DFT results

- MgGa2SnN4 (space group Pmn21, No. 31): r2SCAN meta-GGA calculated hydrostatic band-gap deformation potential (∂Eg/∂ ln V) -5.31 eV, band gap pressure coefficient 32.8 meV per GPa, calculated volume deformation potential of the minimum direct band gap -5.31 eV